Simulation summary

With r2SCAN+U, we obtain for the (111) surface of NaTl2MoF6 in Fm-3m a surface energy of 0.41 J m⁻².
Calculations on PbTiI6 in #164 with r2SCAN+rVV10 yield an enthalpy of formation of -0.79 eV atom⁻¹.
Calculations on TiGeO4 in #119 (+2% (001) biaxial strain) with r²SCAN yield a strain-induced change in total energy of 7.906 meV atom⁻¹ and a mean biaxial stress (tension positive) of 5.905 GPa.
With r2SCAN+rVV10, we obtain for BaSrPtGe in R3m a ħω_p (intraband, unscreened) of 2.43 eV, a minimum unscreened ħω_p over polarizations of 0.61 eV, a lowest plasmon energy ħω_pl of 9.54 eV, a Q_LSP (−ε′/ε″) at 633 nm of 0.69, an opaque-surface solar absorptance α_sol of 48 % and a daylight transmittance of a 10 nm film of 59 %.
With r2SCAN shifted to the HSE06 gap, we obtain for DyCuS2 in #62 a n (E ∥ a, λ = 589 nm) of 2.68, a RI at 589 nm (along b) of 2.86 and a refractive index n_c at 589 nm of 2.87.
With r²SCAN, we obtain for SrCa2In2As4 in #12 (remark: doubtful) a m_h* (harmonic average over directions) of 0.293 mₑ.
With r²SCAN, we obtain for TaNbGaC in #186 a Ta 5d contribution to N(E_F) in states per eV per Ta atom of 0.61, a Nb 4d contribution to N(E_F) in states per eV per Nb atom of 0.74, a Ga 4s contribution to N(E_F) in states per eV per Ga atom of 0.004, a Ga 4p contribution to N(E_F) in states per eV per Ga atom of 0.13 and a C 2p contribution to N(E_F) in states per eV per C atom of 0.063.
With r2SCAN+rVV10, we obtain for MgGa2Te4 in #111 an electron effective mass in the ab plane of 0.19 mₑ and an electron effective mass along c of 0.21 mₑ.